| crystal | symmetry | method | result |
|---|---|---|---|
| orthorhombic DyFeC$_{2}$ | Amm2, orthorhombic | r²SCAN | convex hull distance ΔE$_{hull}$ 20 meV/atom; DOS at the Fermi level 0.14 per eV per atom; unenhanced Sommerfeld coefficient γ 1.36 mJ/(mol K²); volumetric mass density 8.16 g/cm^3; net magnetisation without the 4f contribution 0.00 μB per formula unit |
| rhombohedral Sb$_{4}$Se$_{3}$ | R-3m, rhombohedral | r2SCAN+rVV10 | convex hull distance ΔE$_{hull}$ 22 meV/atom; E$_{coh}$ 2.94 eV atom⁻¹; DOS at the Fermi level 0.07 per eV per atom; unenhanced Sommerfeld coefficient γ 1.12 mJ/(mol K²); volumetric mass density 6.04 g/cm^3; SOC-corrected formation energy -0.178 eV atom⁻¹ |